First-principles data

HSE06 gives OsC6N4H8Cl4 (space group P-1, #2) a calculated direct band gap of 1.83 eV.